DFT results

Compound, Symmetry, Theory, Result
monoclinic LiInP2O7, #4, r²SCAN, maximum longitudinal piezoelectric stress coefficient 0.12 C/m²; largest longitudinal piezoelectric modulus d 1.3 pC/N; max. shear d coefficient 3.5 pC/N; hydrostatic charge coefficient d_h (absolute value) 0.7 pC/N; longitudinal g_max 25.2 mV m/N; maximum thickness-mode electromechanical coupling coefficient k_t² 0.3 %
tetragonal Cu4HfSe4, #121, r²SCAN, maximum longitudinal piezoelectric stress coefficient 0.04 C/m²; largest longitudinal piezoelectric modulus d 0.5 pC/N; max. shear d coefficient 2.4 pC/N; hydrostatic charge coefficient d_h (absolute value) 0.0 pC/N; longitudinal g_max 5.9 mV m/N; maximum thickness-mode electromechanical coupling coefficient k_t² 0.0 %
monoclinic CaFe2F10, #7, r²SCAN+U and HSE06, "maximum longitudinal piezoelectric stress coefficient 0.17 C/m²; hydrostatic charge coefficient d_h (absolute value) 10.1 pC/N; maximum thickness-mode electromechanical coupling coefficient k_t² 1.9 %; max. e31,f (clamped film) 0.19 C/m²; maximum thin-film energy harvesting figure of merit 0.54 GPa"
trigonal WMo3Se2S6, #156, r²SCAN+rVV10 and r²SCAN, maximum longitudinal piezoelectric stress coefficient 0.05 C/m²; largest longitudinal piezoelectric modulus d 0.3 pC/N; max. shear d coefficient 0.5 pC/N; hydrostatic charge coefficient d_h (absolute value) 0.1 pC/N; longitudinal g_max 2.1 mV m/N; maximum thickness-mode electromechanical coupling coefficient k_t² 0.0 %